Compound & Space group & Method & Remark & Result \\
\hline
W3Tm2O12 & #32 & r2SCANh & 4f moments left out & total magnetic moment 0.00 μB per formula unit \\
tin diselenide & #227 & r2SCAN & - & M_tot 0.00 μB per formula unit \\